Computed values

| Crystal | Space group | Theory | Spin-splitting strength α in the conduction band [eV Å] |
|---|---|---|---|
| SrCa3O4 | Pm-3m | r2SCAN+SOC | 0.00 |